First-principles data

orthorhombic Na₂W₂O₇ [Cmce] by r²SCAN -> magnetic moment per formula unit 0.00 μB
tetragonal LiCeCuTe₄ [P4/nmm] by r2SCAN+rVV10 (remark: the magnetic order is undecided) -> magnetic moment per formula unit 0.00 μB
GdCd2 [P6/mmm] by r²SCAN -> magnetic moment per formula unit 7.7 μB
TlSbO2 [C2/c] by rev-vdW-DF2 -> magnetic moment per formula unit 0.00 μB
tetragonal BaGaAlSe₄ [P4/nbm] by r2SCAN+rVV10 -> magnetic moment per formula unit 0.00 μB
orthorhombic CaEuV₂O₆ [Pmn2₁] by r2SCAN+U -> magnetic moment per formula unit 6.54 μB
rhombohedral Be₃MnAu₃Hg [R3] by GGA-PBE -> magnetic moment per formula unit 0.00 μB
tetragonal TiNbO₄ [I4₁md] by GGA-PBE (remark: other calculations of this phase find no net moment) -> magnetic moment per formula unit 0.69 μB
tetragonal MnSi₂ [I4/mmm] by r2SCAN+rVV10 -> magnetic moment per formula unit 0.00 μB
MnCoSi2 [P21] by r²SCAN -> magnetic moment per formula unit 2.05 μB
monoclinic LaNdAl₂O₂Se₄ [Cm] by HSE (remark: another spin order may be lower) -> magnetic moment per formula unit 3.0 μB
orthorhombic Mg₄CuO₅ [Immm] by r²SCAN (remark: another spin order may be lower) -> magnetic moment per formula unit 1.0 μB
monoclinic Nb₅Se₈ [C2/m] by r2SCAN+rVV10 -> magnetic moment per formula unit 0.00 μB
Cs2CoPd2Se4 [Fmmm] by HSE -> magnetic moment per formula unit 3.00 μB
tetragonal K₇O₂Br₃ [I4/mmm] by vdW-DF-cx -> magnetic moment per formula unit 0.00 μB
L12 PtNi3 [Pm-3m] by PBEsol+SOC -> magnetic moment per formula unit 2.19 μB